With r2SCAN with HSE06 band edges, we obtain for crystalline gold on top of a-Al2O3 (remark: a learned potential made the glass; doubtful) a p-type barrier height of 3.101 eV. Calculations on AuCuTa2 (Pmm2) with r²SCAN yield an unscreened Drude plasma frequency ħω_p of 4.28 eV, a lowest principal unscreened plasma frequency of 3.44 eV, a position of the lowest plasmon resonance of 16.44 eV, a solar absorptance αs (opaque) of 45 %, a T_lum (film thickness 10 nm) of 18 % and a width of the hyperbolic region of 0.00 eV. With r2SCAN, static, by perturbation theory, we obtain for MgMoTeO6 (P21212) a largest zero-frequency second-harmonic coefficient d for co-polarized fields of 5.52 pm/V and a static powder d_eff of 4.04 pm/V. With r2SCAN+rVV10, we obtain for Fd-3m ZnAl2O4(111) on C2/m NiPS3(001) a minimum atom–atom distance between film and substrate of 2.31 angstrom. With r2SCAN+rVV10, we obtain for I2O6Pd (Pbca) a number of electrons in occupied 4d states per Pd atom of 8.5, an occupied Pd 4d band center relative to the valence band maximum of -1.52 eV, a number of electrons in occupied 5p states per I atom of 2.2, an occupied I 5p band center relative to the valence band maximum of -6.21 eV, a number of electrons in occupied 2p states per O atom of 4.8 and an occupied O 2p band center relative to the valence band maximum of -3.73 eV. With r²SCAN, we obtain for anti-CdCl2-type Cs2O (R-3m) a calculated density of 4.56 g/cc, an energy relative to competing phases of -132 meV per atom and a cohesive energy of 2.52 eV atom⁻¹. When Cs2O (R-3m) is measured, the density is 4.65 g/cm³ and the cohesive energy is 2.47 eV per atom (atomization enthalpy at 298 K, from measured heats, thermochemical cycle). With r2SCAN with spin–orbit coupling, we obtain for electron carriers in Ag2S6Sc2Zr (P-31m) (remark: The undoped crystal's own electrons and holes change the coefficient by 10 μV/K or more up to 10¹⁸ per cm³ at 900 K, and the second set's often at heavier doping and lower temperature too. Those values hang on the gap, and on giving electrons and holes the same relaxation time. r2SCAN usually makes a gap too narrow. HSE06 gives these bands a gap of 1.69 eV) a 900 K Seebeck coefficient when doped to 1e+18 carriers per cubic centimeter of -568 uV/K, a 900 K Seebeck coefficient when doped to 1e+19 carriers per cubic centimeter of -508 uV/K, a 900 K Seebeck coefficient when doped to 1e+20 carriers per cubic centimeter of -314 uV/K and a 900 K Seebeck coefficient when doped to 1e+21 carriers per cubic centimeter of -139 uV/K. With r2SCAN+rVV10, we obtain for BiI3Sb2Sr6 (C2/m) a distance between the nearest strontium and antimony atoms of 3.25 angstrom, a distance between the nearest strontium and bismuth atoms of 3.28 angstrom and a distance between the nearest strontium and iodine atoms of 3.56 angstrom. With r²SCAN, we obtain for Co3IrLa8 (Cm) a number of electrons in occupied 5d states per La atom of 2.1, an EF-referenced center of mass of the occupied La 5d partial DOS of -1.73 eV, a number of electrons in occupied 4f states per La atom of 0.2, an EF-referenced center of mass of the occupied La 4f partial DOS of -1.65 eV, a number of electrons in occupied 3d states per Co atom of 8.0 and an EF-referenced center of mass of the occupied Co 3d partial DOS of -1.91 eV. With r²SCAN, we obtain for RbTl2NpF8 (I-4m2) a net magnetization of 0.2 μ_B/atom. Calculations on P6/mmm LaZn5(0001)/Fd-3m germanium(100), lattice match 4 with r2SCAN+rVV10 yield a minimum atom–atom distance between film and substrate of 2.38 angstrom and an interface dipole of 0.0699 eV. With r²SCAN, we obtain for ScSe2Zr (Imm2) a N(EF) of 0.33 per eV per atom. With r2SCAN+rVV10 shifted to the HSE06 gap, we obtain for As2Au3K2Rb (R-3m) a calculated E_onset − Eg of 0.02 eV, a photon energy at which the direct absorption coefficient reaches 10 μm⁻¹ of 2.05 eV, a direct absorption coefficient at 589 nm of 12 per μm and an ideal solar cell efficiency for a 0.5 μm thick absorber with direct absorption only of 31.6 %. Calculations on CuHfSn (P63mc) with optB88-vdW yield a ΔEf of -0.2 eV atom⁻¹. With HSE, we obtain for a H interstitial (H_i) in BaGa2O8Si2 (C2/c) an ε(+/-) − Ev of 4.51 eV and an Ec − ε(+/-) of 1.49 eV. With r2SCAN+U, we obtain for BaSrNiWO6 (F-43m) an electron DOS mass mde of 5.1 mₑ, a Nc at 300 K of 2.9e+20 per cm³, a spacing of the two lowest conduction bands in the spin channel of the CBM of 0.12 eV, a hole mass of 2.5 mₑ, a valence-band density-of-states effective mass of 7.0 mₑ and a Nv at 300 K of 4.6e+20 per cm³. With r²SCAN, we obtain for Ag6AlAu2 (C2/m) a mean Bader charge on silver atoms of 0.00 e, a mean Bader charge on gold atoms of -0.87 e and a mean Bader charge on aluminum atoms of 1.72 e. Calculations on Cu3Mg2O6Sb (R-3c) with r²SCAN yield a magnitude of e²qQ/h at the Mg site of 4.70 MHz, a highest zero-field quadrupole resonance frequency of the Mg nuclei of 1.41 MHz, an antimony electric field gradient (Vzz) of 4.83 ×10²¹ V/m², an electric field gradient asymmetry η at the antimony nucleus of 0.00, a magnitude of e²qQ/h at the Sb site of 63.4 MHz and a highest zero-field quadrupole resonance frequency of the Sb nuclei of 19.0 MHz. Calculations on electrons in Ca2GaTaO6 (P21/c) with HSE06 with spin–orbit coupling yield a (S²σ/τ)_max at T = 300 K of 10 ×10¹⁰ W/(m K² s), a (S²σ/τ)_max at T = 600 K of 20 ×10¹⁰ W/(m K² s) and a (S²σ/τ)_max at T = 900 K of 22 ×10¹⁰ W/(m K² s). Calculations on GaLa3MnSe7 (P63) with r2SCAN+rVV10 yield a calculated density of 5.92 g/cc, an energy relative to competing phases of -32 meV per atom and a cohesive energy of 4.98 eV atom⁻¹. Calculations on a Mo substitutional on vanadium (Mo_V) in t-LaO4V with r2SCAN with HSE06 band edges (remark: further charges may be stable) yield an ε(+/0) − Ev of 3.61 eV and an Ec − ε(+/0) of 0.98 eV. With r²SCAN, we obtain for CaFeN4Zr2 (Cmcm) a N_3d(EF) of Ca in states/(eV·Ca atom) of 0.064, a N_3d(EF) of Fe in states/(eV·Fe atom) of 0.83, a N_4d(EF) of Zr in states/(eV·Zr atom) of 0.40 and a N_2p(EF) of N in states/(eV·N atom) of 0.11. With r²SCAN, we obtain for IrPd2V (Amm2) a N(EF) of 0.73 per eV per atom. Calculations on Ba2F11RbV2 (I4/mmm) with r2SCAN+U yield a Weiss temperature of -51 K.